First-principles data

BaZn2(AsO4)2 (R-3), at 300 K by DFT-r2SCAN → a-axis lattice thermal conductivity 2.7 W/(m K), κ_lat (b axis) 2.7 W/(m K), LTC along the c-axis 1.4 W/(m K)
orthorhombic GdMn2O5, 600 K by r2SCAN+U → a-axis lattice thermal conductivity 4.3 W/(m K), κ_lat (b axis) 5.5 W/(m K), LTC along the c-axis 6.5 W/(m K)